Computed values

tetragonal ordered BaHf0.5Ti0.5O3 (space group No. 99), absolute temperature 600 K; r2SCAN; phononic part of the thermal conductivity for heat flow along the crystallographic a axis: 3.5 W/m·K; κL,b: 3.5 W/m·K; lattice thermal conductivity along the c axis: 3.3 W/m·K
wurtzite AlN (space group No. 186), vacancy-mediated hafnium diffusion on the aluminum sublattice, charge state -2; r2SCAN; Em (3D): 2.92 eV; maximum E_saddle among steps that move the dopant: 1.11 eV
Y2IrIn (space group P4/mmm); r2SCAN; ħω_p: 4.61 eV; root-mean-square Fermi velocity: 6.44 ×10⁵ m/s; interconnect figure of merit ρλ: 16.2 ×10⁻¹⁶ Ω m²; plasma frequency along the direction where it is lowest: 3.93 eV; largest intraband plasma frequency: 4.91 eV; ρλ along the most favorable axis: 13.8 ×10⁻¹⁶ Ω m²
monoclinic Pb3Mg2Nb4O18 (space group No. 4); HSE06; calculated lowest direct bandgap: 1.01 eV; bandgap calculated with spin–orbit coupling (SOC): 1.04 eV
tetragonal Cs4Pb3F10 (space group No. 139); HSE06; calculated electronic band gap: 4.09 eV
orthorhombic TiNiP (space group No. 62); r2SCAN; number of 3d electrons per titanium atom in filled states: 3.1; band center ε_3d − EF of occupied Ti states: -2.51 eV; number of 3d electrons per nickel atom in filled states: 8.8; band center ε_3d − EF of occupied Ni states: -2.84 eV; number of 3p electrons per phosphorus atom in filled states: 3.9; band center ε_3p − EF of occupied P states: -5.37 eV
orthorhombic CdNb2O6 (space group No. 60); r2SCAN+rVV10; bulk modulus B: 147 GPa
monoclinic ordered FeTe0.5Se1.5 (space group No. 6); r2SCAN; Pugh's ductility index (B/G): 1.64; longitudinal speed of sound: 4.05 km s⁻¹; transverse elastic wave velocity vt: 2.35 km s⁻¹; average sound velocity: 2.60 km s⁻¹; Debye temperature θD: 281 K; κL,min: 0.64 W/m·K
rhombohedral ordered HgTe0.8Se0.2 (space group No. 160), conduction electrons; HSE06 + spin-orbit coupling; thermopower S with 1e+18 carriers/cm³ at 600 K: -53 uV/K; thermopower S with 1e+19 carriers/cm³ at 600 K: -98 uV/K; thermopower S with 1e+20 carriers/cm³ at 600 K: -43 uV/K
Ga2MoO4(SeO3)2 (space group Pnma); r2SCAN; bulk modulus B: 45 GPa
alpha-quartz SiO2, F_O-F_O complex; r2SCAN; E_rel (lowest found at r = 3.56 Å, q = +2, zero at the nearest pair): 0.04 eV; E_rel (lowest found at r = 3.58 Å, q = +2, zero at the nearest pair): 0.06 eV
tetragonal Ag3Au4Sn (space group No. 139); r2SCAN; silver 4d density of states at the Fermi energy per eV per silver atom: 0.040; gold 5d density of states at the Fermi energy per eV per gold atom: 0.071; tin 5s density of states at the Fermi energy per eV per tin atom: 0.081; tin 5p density of states at the Fermi energy per eV per tin atom: 0.48
rhombohedral TiV2MoO6 (space group No. 146); GW (G₀W₀@HSE06) (remark: doubtful); calculated electronic band gap: 1.04 eV
orthorhombic BaSr2As4 (space group No. 43); r2SCAN+rVV10 and r2SCAN (remark: signs depend on the cell's orientation); e15: -0.15 C m⁻²; e24: 0.14 C m⁻²; e31: -0.04 C m⁻²; e32: 0.02 C m⁻²; e33: -0.42 C m⁻²
w-BN (space group P63mc), (21-30) surface, ending in BN over BN; r2SCAN; calculated energy gap at the surface: 4.47 eV
cubic CoPtCuGa (space group No. 216); r2SCAN; Re(ε) at 633 nm: -9.3; imaginary permittivity ε″ at 633 nm: 13